First-principles data

Within PBEsol, B2 ScRh [Pm-3m] is found to have a unit cell volume of 32.26 Å³ and a number of atoms in the cell of 2.
Within MEAM (force field), Fe3Al4 [I4/mmm] is found to have a unit cell volume (14 atoms) of 185.9 Å³ and a volume per atom of 13.28 Å³.
InNb3O9 [Cc] was studied in r2SCAN, where its unit cell volume (Z = 4) equals 641.2 Å³ and its volume per atom equals 12.33 Å³.
cubic SrTiO3 was studied in optB88-vdW, where its unit cell volume (Z = 1) equals 60.83 Å³ and its volume per atom equals 12.17 Å³.
FeClO2 [P2/c] was studied in r2SCAN+U, where its unit cell volume equals 100.1 Å³ and its number of formula units Z equals 2.
KAs3O5 [C2/m] was studied in r2SCAN, where its unit cell volume (36 atoms) equals 725.8 Å³.
KCuMnS2 [I-4m2] was studied in r2SCAN, where its unit cell volume equals 203.7 Å³ and its number of atoms in the cell equals 10.
Na3LiSn2O6 [P1] was studied in r2SCAN, where its unit cell volume equals 167.2 Å³ and its number of formula units Z equals 1.
Within r2SCAN, Ta2CoNi5Al4 [I4/mmm] is found to have a unit cell volume of 297.4 Å³, a number of atoms in the cell of 24 and a volume per atom of 12.39 Å³.
Hf3W3Sb2 [R32] was studied in PBEsol, where its unit cell volume (hexagonal axes) equals 437.0 Å³ and its number of formula units Z equals 3.
Within r2SCAN+rVV10, RuSF2 [P21] is found to have a unit cell volume of 1112 Å³, a number of formula units Z of 20 and a volume per atom of 13.90 Å³.
Within PET-OMat-S (machine-learned potential), MnCoZn4 [P4/mmm] is found to have a unit cell volume (6 atoms) of 80.30 Å³.
ZrHfFe4 [F-43m] was studied in PET-OMat-S (machine-learned potential), where its unit cell volume (24 atoms) equals 341.6 Å³ and its volume per atom equals 14.23 Å³.
Within r2SCAN+rVV10, TlSbF8 [P21] is found to have a unit cell volume of 339.4 Å³ and a number of formula units Z of 2.
Nb2Cr3C2 [C2/m] was studied in r2SCAN+rVV10, where its unit cell volume equals 152.7 Å³, its number of atoms in the cell equals 14 and its volume per atom equals 10.91 Å³.
VAu8 [I4/mmm] was studied in r2SCAN (remark: not the ground state), where its unit cell volume equals 312.2 Å³ and its number of formula units Z equals 2.
wurtzite ZnS was studied in Stillinger-Weber (force field), where its unit cell volume equals 78.99 Å³ and its number of formula units Z equals 2.
BaCu3In [I4mm] was studied in PBEsol, where its unit cell volume equals 206.4 Å³ and its number of formula units Z equals 2.
MnFeO2(OH) [P21/m] was studied in r2SCAN+U+rVV10, where its unit cell volume (Z = 2) equals 118.8 Å³ and its volume per atom equals 9.900 Å³.
Zr2O [P42/mnm] was studied in r2SCAN, where its unit cell volume (6 atoms) equals 96.18 Å³.
Zn3CdO4 [Pm-3m] was studied in MACE-MPA-0 (machine-learned potential), where its unit cell volume (8 atoms) equals 89.43 Å³.
Within PET-OMAD-S (machine-learned potential), Ti5Si [R32] is found to have a unit cell volume (hexagonal axes) of 282.8 Å³ and a number of atoms in the cell of 18.
Hf2Pt3SSe9 [Cm] was studied in rev-vdW-DF2, where its unit cell volume equals 672.1 Å³ and its number of atoms in the cell equals 30.
Within PBEsol, Fe5CoRh2 [P4/mmm] is found to have a unit cell volume (Z = 2) of 194.1 Å³.
Within MACE-MPA-0 (machine-learned potential), Ba2PtCoSb2 [P-6m2] is found to have a unit cell volume of 178.6 Å³, a number of atoms in the cell of 6 and a volume per atom of 29.77 Å³.
Within r2SCAN, MnCo2Al4 [R-3m] is found to have a unit cell volume (hexagonal axes) of 277.8 Å³, a number of formula units Z of 3 and a volume per atom of 13.23 Å³.
Within r2SCAN+D4, NH4HPBr3 [P-1] is found to have a unit cell volume (Z = 2) of 347.0 Å³ and a volume per atom of 17.35 Å³.
Within HSE06, TiMoPbC [P63mc] is found to have a unit cell volume of 122.6 Å³, a number of atoms in the cell of 8 and a volume per atom of 15.33 Å³.
Within PBE, PtNiCu2 [Pmm2] is found to have a unit cell volume (Z = 1) of 50.92 Å³.
Within PBEsol, Bi4As2TeSe3 [Cm] is found to have a unit cell volume of 554.9 Å³ and a number of formula units Z of 2.
Within r2SCAN, Mg3Ga6Al [Immm] is found to have a unit cell volume (Z = 2) of 369.8 Å³ and a volume per atom of 18.49 Å³.
Within r2SCAN, CeMgSi2Te6 [R3] is found to have a unit cell volume (hexagonal axes) of 1011 Å³ and a number of atoms in the cell of 30.